Computed values

GaTeS (63.6% S) (space group P63/mmc), random substitutional alloy; r2SCAN+rVV10; energy of mixing: 32.7 meV/atom; regular-solution interaction parameter: 0.283 eV per shared site; ρ_calc: 4.50 g/cm3; departure of the cell volume from Vegard's law (positive if larger): 2.5 %
Ni3Si0.75Ge0.25 (space group Pm-3m), random substitutional alloy; DFT-r2SCAN; energy of mixing: 1.7 meV/atom; regular-solution interaction parameter: 0.036 eV per shared site; ρ_calc: 8.47 g/cm3; departure of the cell volume from Vegard's law (positive if larger): 0.0 %
Pt0.5Ni0.5Te2 (space group P-3m1), random alloy; r2SCAN+rVV10; energy of mixing: 7.5 meV/atom; regular-solution interaction parameter: 0.090 eV per shared site; ρ_calc: 8.84 g/cm3; departure of the cell volume from Vegard's law (positive if larger): 0.6 %
ScMg0.5Al0.5 (space group Pm-3m), random alloy; DFT-r2SCAN; energy of mixing: -23.7 meV/atom; regular-solution interaction parameter: -0.189 eV per shared site; spin magnetisation per atom: 0.00 μB/atom; ρ_calc: 2.79 g/cm3; departure of the cell volume from Vegard's law (positive if larger): -0.7 %